Calculated properties

| Compound | Space group | Case | Functional | Remark | Result | experiment |
|---|---|---|---|---|---|---|
| Ga4SnSb2Se | I-42m | electrons | HSE06 with spin–orbit coupling | - | Seebeck coefficient (1e+18 cm⁻³ doping, 900 K) -386 μV/K; Seebeck coefficient (1e+19 cm⁻³ doping, 900 K) -286 μV/K; Seebeck coefficient (1e+20 cm⁻³ doping, 900 K) -139 μV/K | - |
| Bi2SbAs | R3m, rhombohedral | - | r²SCAN+rVV10 | - | layer exfoliation energy 30.7 meV Å⁻²; exfoliation energy E_exf 117 meV/atom; E_exf (lower-energy stacking) 37.9 meV Å⁻²; vacuum level shift ΔE_vac across the layer 0.98 eV | - |
| Ti2V3Fe | R-3m, rhombohedral | neutral Ti-site vacancy, Ti-rich | DFT (r2SCAN) | ends as V on Ti's site beside a vacancy of V | formation energy before relaxation 5.03 eV; total moment difference (final − initial) 0.4 μ_B | - |
| Pd4AuAl | Cmmm, orthorhombic | - | DFT (r2SCAN) | - | total DOS at the Fermi energy calculated with SOC 0.35 per eV per atom | - |
| BaAgI5Br | P1 | - | DFT-PBEsol | - | mass density 4.627 g/cm3; mean nearest-neighbor separation 2.820 Å; lattice constant a 5.046 Å; length of lattice vector b 8.256 Å; lattice constant c 8.322 Å; average nearest-neighbor distance at the 8-coordinate Ba site 3.473 Å | - |
| BaCaGa4O8 | Imm2, orthorhombic | - | DFT (r2SCAN) | - | static ε_r 11.3 | - |
| Ag2GaAlO4 | I-4, tetragonal | - | DFT (r2SCAN) | - | elastic tensor component C11 157 GPa; elastic tensor component C12 121 GPa; elastic tensor component C13 106 GPa; elastic tensor component C33 125 GPa; elastic tensor component C44 18.3 GPa; elastic tensor component C66 39.8 GPa | - |
| Li2CdHfF8 | I-4, tetragonal | - | DFT (r2SCAN) | - | effective mass of holes in the a–b plane 25 m0; hole effective mass along the c axis 10 m0 | - |
| AgAu2Zn6 | C2/m, monoclinic | - | DFT (r2SCAN) | - | total DOS at the Fermi energy calculated with SOC 0.23 per eV per atom | - |
| Li3Nd3W2O12 | Ia-3d, cubic | - | DFT (r2SCAN) | 4f levels left out | E_above_hull 0.0 meV/atom; mass density 6.91 g/cm3; spin-orbit-corrected formation energy per atom -2.941 eV atom⁻¹ | - |
| La2HfSe5 | Pnma, orthorhombic | - | r²SCAN+rVV10 | - | net spin moment 0.00 μ_B/atom | - |
| Pb12Ta9O20F29 | I4/m, tetragonal | - | DFT (r2SCAN) | - | mean atoms-in-molecules (AIM) charge on Pb 1.61 e; mean atoms-in-molecules (AIM) charge on Ta 3.10 e; mean atoms-in-molecules (AIM) charge on O -1.23 e; mean atoms-in-molecules (AIM) charge on F -0.78 e | - |
| PbMgI4 | C2/m, monoclinic | - | DFT (r2SCAN) | - | E_g (r2SCAN, no SOC) 2.93 eV | - |
| Sc3PtAu2 | P4/mmm, tetragonal | - | DFT (r2SCAN) | - | hyperbolic window width 0.00 eV; average imaginary part of the interband relative permittivity (800–2500 nm) 17 | - |
| amorphous TaNiWB (atomic ratio Ta:Ni:W:B = 38:26:14:22) | - | - | DFT (r2SCAN) | a learned potential made the glass; not converged | Seebeck coefficient (300 K) 3.7 μV/K | - |
| CaAs2O6 | C2/c, monoclinic | - | DFT (r2SCAN) | - | m_e* (8° from [001]) 0.42 m0; electron effective mass along b 0.44 m0; electron mass in a direction 8° away from the perpendicular to the b–c plane 0.58 m0 | - |
| Nb8V | I4/mmm, tetragonal | - | DFT-PBEsol | - | density of states within about 0.2 eV of the Fermi energy 1.471 states/eV per atom | - |
| Cu5Zn2Al2 | C2/m | - | DFT (r2SCAN) | - | Zn-site V_zz -1.27 ×10²¹ V/m²; electric field gradient asymmetry η at the zinc nucleus 0.26; magnitude of the Zn quadrupole coupling constant 3.74 MHz; highest NQR transition frequency for Zn 1.11 MHz; Al-site V_zz -0.76 ×10²¹ V/m²; electric field gradient asymmetry η at the aluminum nucleus 0.07 | - |
| Mg2GaPN4 | Pmn21, orthorhombic | O substitutional on N, site 2a at 0 0.66 0.67, in the growth that favours it most | r²SCAN with HSE06 band edges | - | formation energy (E_F = E_g/2) 0.89 eV | - |
| Ba8AsN4 | C2/m | - | r²SCAN+rVV10 | - | net spin moment 0.06 μ_B/atom | - |
| LiCuMnCl4 | Imma, orthorhombic | - | r²SCAN+U | - | magnitude of the Cu quadrupole coupling constant 7.90 MHz; highest NQR transition frequency for Cu 4.22 MHz; Mn-site V_zz -1.79 ×10²¹ V/m²; electric field gradient asymmetry η at the manganese nucleus 0.20; magnitude of the Mn quadrupole coupling constant 14.3 MHz; highest NQR transition frequency for Mn 4.24 MHz | - |
| inverse spinel NiFe2O4 | Imma | - | vdW-DF-cx | - | ΔE_f -1.20 eV atom⁻¹ | NiFe2O4 (trevorite, Fd-3m): formation enthalpy = -1070.5 kJ/mol, or -1.585 eV/atom (298 K) |
| Rb3Ac2BiS6 | C2/m, monoclinic | N substitutional on S, site 8j at 0.23 0.34 0.71 | DD-RSH-CAM | - | (3+/2+) CTL above the VBM 1.06 eV; (3+/2+) CTL below the CBM 3.27 eV | - |
| TaVW2 | P2/m, monoclinic | - | SevenNet-0 (machine-learned potential) | - | volume 16.1 Å³/atom | - |